1. matlockite-type neodymium oxide chloride, substitutional sulfur impurity at the chlorine site: r2SCAN with HSE06 band edges (remark: further charges may be stable; 4f levels left out) (+1/+3) CTL above the VBM 1.55 eV, (+1/+3) CTL below the CBM 4.52 eV
2. ordered CdGe0.5Si0.5As2 [#82], substitutional thulium impurity at the cadmium site, site 2c at 0 0.5 0.25: HSE06 (remark: 4f levels left out) (0/+1) CTL above the VBM 1.01 eV, (0/+1) CTL below the CBM 0.00 eV
3. Sr5Ge2N6 [#15], hydrogen interstitial defect: DD-RSH-CAM (-1/+1) CTL above the VBM 2.59 eV, (-1/+1) CTL below the CBM 0.44 eV
4. Rb2Li14Pb3O14 [#71], rubidium vacancy: DD-RSH-CAM (remark: further charges may be stable) (-1/0) CTL above the VBM 1.80 eV, (-1/0) CTL below the CBM 3.21 eV
5. WSb2O6 [#2], oxygen interstitial: r2SCAN with HSE06 band edges (remark: further charges may be stable) (0/+2) CTL above the VBM 0.64 eV, (0/+2) CTL below the CBM 1.80 eV, (-2/0) CTL above the VBM 1.99 eV
6. CdAsP [#24], arsenic vacancy: HSE06 (0/+1) CTL above the VBM 1.13 eV, (0/+1) CTL below the CBM 0.01 eV
7. ordered Cu3Ta0.5Nb0.5Se4 [#216], substitutional tungsten impurity at the tantalum site: HSE06 (remark: further charges may be stable) (0/+1) CTL above the VBM 1.40 eV, (0/+1) CTL below the CBM 0.90 eV
8. amorphous ZrO2, interstitial Cu, mean over sites: r²SCAN (remark: the same calculation in HSE06 failed its lab check; a learned potential made the glass) (+2/+3) CTL above the VBM 0.39 eV, (+1/+2) CTL above the VBM 1.30 eV, (0/+1) CTL above the VBM 3.66 eV, (-1/0) CTL above the VBM 3.22 eV, (-1/+1) CTL above the VBM 3.44 eV
9. AgMoO2(PO4) [P21/c], Nb on Mo's site, site 4e at 0.38 0.6 0.13: r2SCAN with HSE06 band edges (-1/0) CTL above the VBM 1.21 eV, (-1/0) CTL below the CBM 2.15 eV
10. Sr2O(CN2) [R-3m], interstitial Sr: DD-RSH-CAM (remark: further charges may be stable) (+1/+2) CTL above the VBM 4.01 eV, (+1/+2) CTL below the CBM 2.38 eV, (0/+1) CTL above the VBM 4.64 eV, (0/+1) CTL below the CBM 1.75 eV
11. monoclinic Ba2BiSbO6, oxygen vacancy, site 4i at 0.27 0 0.21: r2SCAN with HSE06 band edges (0/+2) CTL above the VBM 1.46 eV, (0/+2) CTL below the CBM 1.35 eV, (-1/0) CTL above the VBM 2.68 eV, (-1/0) CTL below the CBM 0.13 eV, (-2/-1) CTL above the VBM 2.75 eV, (-2/-1) CTL below the CBM 0.06 eV
12. GaP (gallium monophosphide), phosphorus vacancy: r2SCAN with HSE06 band edges (remark: further charges may be stable) (0/+1) CTL above the VBM 1.19 eV, (0/+1) CTL below the CBM 1.08 eV, (-1/0) CTL above the VBM 1.36 eV, (-1/0) CTL below the CBM 0.91 eV, (-2/-1) CTL above the VBM 1.70 eV, (-2/-1) CTL below the CBM 0.57 eV
13. ordered Hf0.5Zr0.5O2 [#115], hafnium on the zirconium site: HSE06 (-2/0) CTL above the VBM 5.29 eV, (-2/0) CTL below the CBM 0.67 eV
14. calcium metagermanate wollastonite [#2], hydrogen interstitial defect: HSE06 (-1/+1) CTL above the VBM 4.18 eV, (-1/+1) CTL below the CBM 1.31 eV
15. Sc3In3ZrSe8 [#166], indium on the scandium site: r2SCAN+rVV10 with HSE06 band edges (-1/0) CTL above the VBM 0.00 eV, (-1/0) CTL below the CBM 0.29 eV, (-2/-1) CTL above the VBM 0.20 eV, (-2/-1) CTL below the CBM 0.09 eV
16. La2Zn2O5 [#62], substitutional chlorine impurity at the oxygen site, site 8d at 0.04 0.64 0.92: r2SCAN with HSE06 band edges (-1/+1) CTL above the VBM 2.54 eV, (-1/+1) CTL below the CBM 0.85 eV
17. alpha-trimagnesium diarsenide, magnesium interstitial: HSE06 (remark: further charges may be stable) (+1/+2) CTL above the VBM 1.91 eV, (+1/+2) CTL below the CBM 0.14 eV, (0/+1) CTL above the VBM 2.02 eV, (0/+1) CTL below the CBM 0.03 eV
18. AlN (aluminium nitride) [#136], aluminum interstitial: HSE06 (remark: further charges may be stable) (+2/+3) CTL above the VBM 3.73 eV, (+2/+3) CTL below the CBM 1.47 eV, (+1/+2) CTL above the VBM 3.75 eV, (+1/+2) CTL below the CBM 1.45 eV, (-1/+1) CTL above the VBM 4.66 eV, (-1/+1) CTL below the CBM 0.55 eV
19. BiO(IO3) (bismuthyl iodate) [#29], substitutional zirconium impurity at the bismuth site: r2SCAN+rVV10 with HSE06 band edges (-1/+1) CTL above the VBM 2.32 eV, (-1/+1) CTL below the CBM 1.22 eV
20. La40O60 glass (at.%), electrons trapped by the film itself, mean over sites: r²SCAN (remark: the same calculation in HSE06 failed its lab check; a learned potential made the glass) (-1/0) CTL above the VBM 3.35 eV, (-2/-1) CTL above the VBM 3.76 eV, (-2/0) CTL above the VBM 3.55 eV
21. chalcopyrite CuAlSe2 [I-42d], Se on Al's site: HSE06 (0/+1) CTL above the VBM 0.37 eV, (0/+1) CTL below the CBM 1.91 eV, (-1/0) CTL above the VBM 0.94 eV, (-1/0) CTL below the CBM 1.34 eV, (-2/-1) CTL above the VBM 1.72 eV, (-2/-1) CTL below the CBM 0.56 eV
22. YOF [P21/c], Zr on Y's site: r2SCAN with HSE06 band edges (0/+1) CTL above the VBM 5.37 eV, (0/+1) CTL below the CBM 1.29 eV, (-1/0) CTL above the VBM 6.02 eV, (-1/0) CTL below the CBM 0.64 eV, (-2/-1) CTL above the VBM 6.27 eV, (-2/-1) CTL below the CBM 0.39 eV
23. Ba2SiSe4 [#11], selenium on the silicon site: r2SCAN+rVV10 with HSE06 band edges (remark: further charges may be stable) (-4/-2) CTL above the VBM 2.27 eV, (-4/-2) CTL below the CBM 0.98 eV
24. magnesite (magnesium carbonate) [#167], copper interstitial defect: r2SCAN with HSE06 band edges (remark: further charges may be stable) (+1/+2) CTL above the VBM 1.22 eV, (+1/+2) CTL below the CBM 5.94 eV, (0/+1) CTL above the VBM 5.33 eV, (0/+1) CTL below the CBM 1.83 eV, (-1/0) CTL above the VBM 5.70 eV, (-1/0) CTL below the CBM 1.46 eV
25. Al11O15N [P1], Al on N's site: r2SCAN with HSE06 band edges (-1/0) CTL above the VBM 5.79 eV, (-1/0) CTL below the CBM 0.17 eV
26. Cu3PSe3S [Cm], interstitial Cu: HSE06 (0/+1) CTL above the VBM 1.09 eV, (0/+1) CTL below the CBM 0.03 eV
27. Rb2CuTaSe4 [#70], substitutional magnesium impurity at the copper site: r2SCAN+rVV10 with HSE06 band edges (0/+1) CTL above the VBM 1.98 eV, (0/+1) CTL below the CBM 0.93 eV, (-1/0) CTL above the VBM 2.60 eV, (-1/0) CTL below the CBM 0.31 eV
28. InGa7N8 [Cm], N on Ga's site, site 4b at 0.34 0.25 0.17: HSE06 (remark: further charges may be stable) (+1/+2) CTL above the VBM 0.91 eV, (+1/+2) CTL below the CBM 1.78 eV, (0/+1) CTL above the VBM 1.41 eV, (0/+1) CTL below the CBM 1.28 eV, (-1/0) CTL above the VBM 1.97 eV, (-1/0) CTL below the CBM 0.72 eV
29. Al25Si12.5O62.5 glass (at.%), oxygen vacancy, mean over sites: HSE06 (remark: this method failed its lab check; a learned potential made the glass; HSE06 spreads holes too much in silica) (+1/+2) CTL above the VBM 4.18 eV, (+1/+2) CTL below the CBM 1.56 eV, (0/+1) CTL above the VBM 2.63 eV, (0/+1) CTL below the CBM 3.11 eV, (-1/0) CTL above the VBM 5.43 eV, (-1/0) CTL below the CBM 0.31 eV
30. Sc2S3 (discandium trisulfide) [#2], substitutional hafnium impurity at the scandium site, site 2i at 0.33 0.84 0.48: r2SCAN with HSE06 band edges (0/+1) CTL above the VBM 2.19 eV, (0/+1) CTL below the CBM 0.04 eV
31. Cd3Se2S [Cc], interstitial S: HSE06 (0/+1) CTL above the VBM 0.42 eV, (0/+1) CTL below the CBM 1.27 eV
32. AsS2 [P21], F on S's site, site 2a at 0.32 0.51 0.44: r2SCAN+rVV10 with HSE06 band edges (remark: further charges may be stable) (-1/+1) CTL above the VBM 1.28 eV, (-1/+1) CTL below the CBM 0.78 eV